Computed values

Q: What does PET-OMAD-S (machine-learned potential) give for BaP$_{2}$B$_{2}$O$_{7}$ (space group R-3m, rhombohedral)?
A: The unit cell volume (hexagonal axes) is 434.4 Å³, the number of atoms in the cell is 36 and the volume per atom is 12.07 Å³.